First-principles data

Within r²SCAN+rVV10, against HSE06's band edges, H at an interstitial site in trigonal LiCu$_2$I$_3$ (#156) is found to have a defect's donor level, below the conduction-band bottom of 2.40 eV, an interstitial hydrogen's acceptor level above the valence-band top of 0.64 eV and a defect's deepest level, from the nearer band edge of 0.64 eV.

Interstitial H in Ca3Sb2 (Pnma) was studied in r²SCAN, against HSE06's band edges, where its defect's donor level, below the conduction-band bottom equals 1.32 eV, its interstitial hydrogen's acceptor level above the valence-band top equals 0.29 eV and its defect's deepest level, from the nearer band edge equals 0.29 eV.